First-principles data

Task: estimate the r2SCAN+rVV10 result for CsAu2PS4 in I222.
Answer: unit cell volume (Z = 2) 428.5 Å³ and volume per atom 26.78 Å³

Task: estimate the Stillinger-Weber (force field) result for Cd3Hg5Te8 in R3m.
Answer: cell volume (hexagonal axes) 1623 Å³ and number of formula units Z 3

Q: What does r²SCAN give for Zr2MnIn in P4/mmm?
A: The volume of the conventional unit cell is 76.48 Å³ and the number of formula units Z is 1.

Q: What does r²SCAN give for RaCr2Bi2 in I4/mmm?
A: The cell volume (10 atoms) is 302.7 Å³.

Q: What does HSE give for Cu2CdSnSSe3 in Cm?
A: The volume of the unit cell (16 atoms) is 383.5 Å³.

Task: estimate the PW91 result for Al2Ga2PSb3 in Amm2.
Answer: unit cell volume 447.8 Å³ and number of formula units Z 2

Task: estimate the PET-OMat-S (machine-learned potential) result for InGa2BN4 in P3m1.
Answer: unit cell volume 90.77 Å³ and number of atoms in the cell 8

Task: estimate the GGA-PBEsol result for Si2SO3 in C2.
Answer: conventional cell volume (Z = 2) 200.1 Å³

Task: estimate the r²SCAN result for Tl2Fe5O9 in P-3m1.
Answer: unit cell volume 215.4 Å³, number of atoms in the cell 16 and volume per atom 13.46 Å³

Task: estimate the r2SCAN+rVV10 result for Zn4Se3Br2 in I-4m2.
Answer: volume of the conventional unit cell 440.5 Å³ and number of atoms in the cell 18

Q: What does GGA-PBEsol give for CaZrP2O8 in C2/m?
A: The unit cell volume is 315.8 Å³ and the number of atoms in the cell is 24.

Q: What does GGA-PBEsol give for copper indium sulfide in R3m?
A: The cell volume V (hexagonal axes, 12 atoms) is 249.1 Å³.

Q: What does r²SCAN give for Zr7N8 in P-1?
A: The volume of the conventional unit cell is 189.8 Å³ and the number of atoms in the cell is 15.

Q: What does GGA-PBEsol give for Ru2IrNi in P-6m2?
A: The cell volume V (4 atoms) is 51.73 Å³ and the volume per atom is 12.93 Å³.

Task: estimate the GGA-PBEsol result for Sn3GeSe4 in R3m.
Answer: unit cell volume (hexagonal axes, 24 atoms) 613.4 Å³

Task: estimate the GGA-PBEsol result for K2CaSn2S4 in C2/m.
Answer: conventional cell volume 539.6 Å³ and number of atoms in the cell 18